DFT results

Q: What does r²SCAN give for LaNb2Co9 in R-3m?
A: The cell volume V (hexagonal axes, 36 atoms) is 490.7 Å³.

Q: What does SevenNet-0 (machine-learned potential) give for AuPd4Tb in F-43m, cubic?
A: The unit-cell volume is 430.4 Å³ and the number of atoms in the cell is 24.

Task: estimate the OFR2 result for VTa2N3 in P-62c, hexagonal.
Answer: volume of the conventional unit cell 128.0 Å³ and number of atoms in the cell 12

Q: What does r²SCAN give for Be3CuRu2 in P-3m1, trigonal?
A: The unit-cell volume (6 atoms) is 61.26 Å³.

Q: What does r²SCAN give for Zr2TiMoZn2 in Cmmm?
A: The volume of the unit cell is 209.9 Å³ and the number of atoms in the cell is 12.

Q: What does PET-OMat-S (machine-learned potential) give for CaSrF4 in Cmcm, orthorhombic?
A: The conventional cell volume is 444.8 Å³ and the number of formula units Z is 4.

Q: What does r2SCAN+D3(BJ) give for As4Te3 in R-3m?
A: The unit-cell volume (hexagonal axes, Z = 3) is 536.0 Å³.

Q: What does HSE06 give for CsAuHgTe2 in Cmme?
A: The cell volume V (Z = 4) is 778.8 Å³ and the volume per atom is 38.94 Å³.

Q: What does PBEsol give for In2PAs in P-4m2, tetragonal?
A: The unit cell volume is 213.9 Å³ and the number of formula units Z is 2.

Q: What does optPBE-vdW give for PdAuCa2 in P4/mmm, tetragonal?
A: The cell volume V is 92.75 Å³, the number of atoms in the cell is 4 and the volume per atom is 23.19 Å³.

Task: estimate the r2SCAN+rVV10+SOC result for Ru2LaGe2N in Fmmm, orthorhombic.
Answer: unit-cell volume 413.8 Å³, number of atoms in the cell 24 and volume per atom 17.24 Å³

Task: estimate the r²SCAN result for FeSb2O6 in P42/mnm.
Answer: volume of the unit cell 206.6 Å³, number of atoms in the cell 18 and volume per atom 11.48 Å³

Task: estimate the r²SCAN result for A15 V3Si.
Answer: cell volume 102.9 Å³ and number of formula units Z 2

Q: What does r2SCAN+U give for V2SiO6 in P21/c?
A: The unit cell volume (Z = 4) is 378.7 Å³.

Task: estimate the PBEsol result for Zn2Hg2S2TeSe in Cm, monoclinic.
Answer: conventional cell volume (16 atoms) 399.8 Å³

Task: estimate the LDA result for SnGe3Se4 in Pm, monoclinic.
Answer: cell volume 181.4 Å³, number of formula units Z 1 and volume per atom 22.68 Å³

Q: What does SevenNet-0+D3(BJ) (machine-learned potential) give for KCs3Br2I2 in R-3m, rhombohedral (remark: doubtful: it relaxed to a cell whose proportions differ from the given one's by over 8%)?
A: The volume of the unit cell (hexagonal axes) is 1165 Å³, the number of atoms in the cell is 24 and the volume per atom is 48.52 Å³.

Q: What does MACE-MPA-0 (machine-learned potential) give for HfSi3O8 in Immm?
A: The unit cell volume is 219.9 Å³ and the number of formula units Z is 2.

Task: estimate the rev-vdW-DF2 result for tetradymite-type Bi2Te2Se.
Answer: unit-cell volume (hexagonal axes) 508.7 Å³ and number of formula units Z 3

Q: What does PET-OMAD-S (machine-learned potential) give for Sn2Pb3SeTe4 in I4mm, tetragonal?
A: The volume of the conventional unit cell is 630.2 Å³, the number of atoms in the cell is 20 and the volume per atom is 31.51 Å³.

Task: estimate the PET-MAD-S 1.6 (machine-learned potential) result for KCN5O2 in Cc.
Answer: cell volume V (36 atoms) 506.8 Å³

Task: estimate the PBE+D3(BJ) result for WNbS3Se in Cm, monoclinic.
Answer: unit cell volume 220.8 Å³ and number of formula units Z 2

Task: estimate the r2SCAN+U result for MnCoMg30O32 in P4/mmm, tetragonal.
Answer: unit cell volume 599.0 Å³, number of formula units Z 1 and volume per atom 9.360 Å³

Task: estimate the r²SCAN result for GaZn2NiBa in P4/mmm, tetragonal.
Answer: unit cell volume (5 atoms) 104.7 Å³

Q: What does r²SCAN give for ZrRb2Cl6 in P-3m1, trigonal?
A: The unit cell volume is 261.5 Å³, the number of formula units Z is 1 and the volume per atom is 29.05 Å³.

Q: What does rVV10 give for As4Se3 in Pnma?
A: The conventional cell volume is 795.2 Å³ and the number of atoms in the cell is 28.

Q: What does r2SCAN+rVV10 give for monoclinic WZnO4?
A: The unit-cell volume is 130.3 Å³ and the number of formula units Z is 2.

Q: What does PBEsol give for Mo3B4 in Immm, orthorhombic?
A: The volume of the conventional unit cell is 132.8 Å³ and the number of atoms in the cell is 14.

Q: What does r²SCAN give for AsS2 in C2, monoclinic?
A: The conventional cell volume (24 atoms) is 610.6 Å³.

Q: What does PET-OMat-S (machine-learned potential) give for In3Al2As3Sb2 in R3m?
A: The unit-cell volume (hexagonal axes, 30 atoms) is 893.9 Å³.

Q: What does PET-OMat-S+D3(BJ) (machine-learned potential) give for ordered Na0.75Li0.25F in Pm-3m, cubic?
A: The cell volume V is 91.77 Å³, the number of atoms in the cell is 8 and the volume per atom is 11.47 Å³.

Q: What does PET-OMat-S (machine-learned potential) give for Ru2PtNi2Al5 in P4/mmm?
A: The conventional cell volume is 132.4 Å³ and the number of atoms in the cell is 10.